DFT results

formula, space group, method, result
Y₄Ru₃Zn, No. 123, r²SCAN, shortest Y–Ru distance 2.94 Å; shortest Y–Zn distance 3.00 Å
BaMgZnO3, Cmcm, r²SCAN, shortest Zn–O distance 1.97 Å; shortest Mg–O distance 1.98 Å; shortest Ba–O distance 2.78 Å
Rb₄Cd₂PbGe, No. 38, r²SCAN, shortest Cd–Ge distance 2.61 Å; shortest Cd–Pb distance 2.84 Å; smallest rubidium–rubidium separation d_min 3.76 Å; shortest Rb–Ge distance 3.81 Å
Lu₂CuO₄, No. 139, r²SCAN, shortest Cu–O distance 1.90 Å; shortest Lu–O distance 2.20 Å